Simulation summary

Sr2Ga2Si (space group C2/m); DFT-r2SCAN; energy above hull (E_hull) 58 meV atom⁻¹; E_coh 3.32 eV per atom; electronic DOS g(EF) 0.30 per eV per atom; Sommerfeld constant without mass enhancement 3.55 mJ/(mol K²); theoretical density 4.29 g/cm3
NiNb3S6 (nickel niobium sulfide) (space group P6322, No. 182); DFT-r2SCAN; energy above hull (E_hull) 0.0 meV atom⁻¹; E_coh 5.36 eV per atom; electronic DOS g(EF) 0.37 per eV per atom; Sommerfeld constant without mass enhancement 8.6 mJ/(mol K²); theoretical density 5.04 g/cm3 [experimental value: density = 5.15 g/cm³ (X-ray)]
CuSbOTe (space group Pbcm, No. 57); DFT-r2SCAN; energy above hull (E_hull) 112 meV atom⁻¹; E_coh 3.42 eV per atom; electronic DOS g(EF) 0.04 per eV per atom; Sommerfeld constant without mass enhancement 0.36 mJ/(mol K²); theoretical density 6.85 g/cm3; ΔEf with SOC -0.516 eV per atom
Hf-Co-Ir-In compound HfCoIrIn (space group F-43m, No. 216); DFT-r2SCAN; energy above hull (E_hull) 0.0 meV atom⁻¹; E_coh 5.73 eV per atom; electronic DOS g(EF) 0.28 per eV per atom; Sommerfeld constant without mass enhancement 2.68 mJ/(mol K²); theoretical density 13.88 g/cm3; ΔEf with SOC -0.574 eV per atom
Ta-Cr-Fe compound Ta2CrFe (space group Cmcm, No. 63); DFT-r2SCAN; energy above hull (E_hull) 142 meV atom⁻¹; E_coh 5.92 eV per atom; electronic DOS g(EF) 0.88 per eV per atom; Sommerfeld constant without mass enhancement 8.28 mJ/(mol K²); theoretical density 13.16 g/cm3; ΔEf with SOC 0.082 eV per atom
Ag-Au-Zn compound Ag5Au2Zn5 (space group C2/m, No. 12); DFT-r2SCAN; energy above hull (E_hull) 25 meV atom⁻¹; E_coh 2.47 eV per atom; electronic DOS g(EF) 0.24 per eV per atom; Sommerfeld constant without mass enhancement 6.7 mJ/(mol K²); theoretical density 10.93 g/cm3; ΔEf with SOC -0.093 eV per atom
MnNi12Cu3 (space group P4/mmm); DFT-r2SCAN; energy above hull (E_hull) 42 meV atom⁻¹; E_coh 4.43 eV per atom; electronic DOS g(EF) 0.76 per eV per atom; Sommerfeld constant without mass enhancement 28.8 mJ/(mol K²); theoretical density 9.12 g/cm3
AgIn4F12 (space group I4/mmm); DFT-r2SCAN; energy above hull (E_hull) 115 meV atom⁻¹; E_coh 3.88 eV per atom; electronic DOS g(EF) 0.08 per eV per atom; Sommerfeld constant without mass enhancement 3.1 mJ/(mol K²); theoretical density 4.72 g/cm3